DFT results

r²SCAN+U shifted to the HSE06 gap predicts that CsF6FePd (P312, no. 149) has a static refractive index n(0) of 1.51, a high-frequency relative permittivity of 2.28, a refractive index at 589 nm of 1.53, a birefringence in the long-wavelength limit of 0.047, a refractive-index anisotropy at 589 nm of 0.056 and an Abbe coefficient of 36.
r²SCAN predicts that KIBr (C2/m) has a ΔE_f of -1.4 eV/atom.
r²SCAN+rVV10 predicts that the Ge2ON2 (110)/SiO2 (101) (P4_12_12) interface has a minimum interfacial distance of 1.74 Å.
r²SCAN predicts that La3Pd2PtIn3 (P-62m) has a shear modulus of elasticity of 23.1 GPa, an E of 63.5 GPa, a ν of 0.37, a mass density of 8.93 g/cm3, a bulk modulus B of 84.1 GPa and an A^U of 1.8.
r²SCAN gives K3NaO7P2 (C222_1, no. 20) an electric field gradient (EFG) V_zz at sodium nuclei of 1.32 ×10²¹ V/m², a η of the EFG at Na of 0.27, a magnitude of the Na quadrupole coupling constant of 3.33 MHz, a max. NQR freq. (Na) of 1.69 MHz, an electric field gradient (EFG) V_zz at phosphorus nuclei of 6.72 ×10²¹ V/m² and a η of the EFG at P of 0.12.
r²SCAN gives Hf2CoAl3 (P63/mmc) a C_abs/V of a small sphere in water (400–700 nm) of 13 μm²/μm³ and a C_abs/V of a small sphere in water (700–1350 nm) of 5.1 μm²/μm³.
r²SCAN gives CuAl2-type NiTa2 a ρλ figure of merit along the worst transport axis of 12.4 ×10⁻¹⁶ Ω m².
r²SCAN gives RbPaV2O8 (P-3m1) an E_hull of 0.0 meV atom⁻¹, a cohesive energy (E_coh) of 6.20 eV/atom, a mass density of 3.94 g/cm3 and a DFT+SOC formation energy of -2.942 eV/atom.
r²SCAN+rVV10 predicts that AsTe (P-1, no. 2) has a real part ε_1 of the complex permittivity for 633 nm light of 15 and an ε_2 at 633 nm of 14.
DD-RSH-CAM gives interstitial H in Cd2BeO3 (Cmc21) an E(+/0) - E_VBM of 3.07 eV and an E_CBM - E(+/0) of 0.03 eV.
r²SCAN gives CuLiO9P3 (P-1, no. 2) an E_hull of 11 meV atom⁻¹, a cohesive energy (E_coh) of 5.09 eV/atom and a mass density of 3.02 g/cm3.
r²SCAN gives Sc4Ir2Cu (R-3m) a nearest-neighbour bond length d(Sc–Ir) of 2.73 Å and a nearest-neighbour bond length d(Sc–Cu) of 2.80 Å.